Compound  Space group  System  Method  Remark  Result  expt.
(101̄0) TmMn₂ surface  P6₃/mmc, no. 194  outermost layer Tm₂Mn, subsurface Mn  r2SCAN meta-GGA  -  surface energy γ 1.4 J/m2  -
ZrIr  Cmcm, no. 63  -  r2SCAN meta-GGA  -  R(450 nm) 48 %; R(550 nm) 51 %; R(633 nm) 53 %; R(650 nm) 54 %  -
a-Ti₂₁.₃Ta₆.₁Hf₄.₈O₆₇.₇  -  -  r2SCAN with HSE06's shift  a learned potential made the glass  calculated Tauc band gap 4.190 eV; n (λ = 633 nm) 2.297  -
MnAl  Imma  spins ferromagnetic  r2SCAN meta-GGA  doubtful: it includes the strain energy of another functional's geometry  heat of formation -0.2 eV atom⁻¹  MnAl (phase not stated): formation enthalpy -43.4 kJ/mol, or -0.225 eV/atom
(011) Nd₂US₅ surface  Pnma, no. 62  outermost layer Nd, subsurface S  r2SCAN meta-GGA  4f levels left out  direction-averaged surface stress (tensile positive) 1.1 N/m  -
Tl₃Mg₂SnCl₉  P3̄m1, no. 164  -  r2SCAN+rVV10  -  conduction-band effective mass 0.51 mₑ  -
Cs₂Rb₂RhO₄  C2/m, no. 12  -  HSE06 hybrid DFT  -  calculated band gap Eg 2.5 eV  -
Bi2Ge3Se6  R3m  holes  r2SCAN + SOC  The undoped crystal's own electrons and holes change the coefficient by 10 μV/K or more up to 10²⁰ per cm³ at 300 K, up to 10²¹ at 600 K and up to 10²¹ at 900 K, and the second set's often at heavier doping and lower temperature too. Those values, of which some even have their sign reversed, hang on the overlap, and on giving electrons and holes the same relaxation time. r2SCAN can close a real gap. HSE06 gives these bands no gap  thermoelectric power (TEP) at 600 K with doping of 1e+18 per cubic centimetre -7 μV K⁻¹; thermoelectric power (TEP) at 600 K with doping of 1e+19 per cubic centimetre -7 μV K⁻¹  -
P63/mmc V2AlC(0001) on Aea2 Si2CN4(100)  -  -  r2SCAN+rVV10  -  shortest distance across the interface 2.09 angstrom; potential step due to the interface dipole 0.49 eV  -
Hf2NbC3  P-3m1  -  LAK  -  near-Fermi-level density of states (DOS, window half-width ≈ 0.2 eV) 0.234 states/eV per atom  -
Zn₂SO  Pm, no. 6  -  N12  -  bulk modulus B 104 GPa  -
BaSn₃  P6₃/mmc, no. 194  -  r2SCAN meta-GGA  -  bulk modulus B 33 GPa  -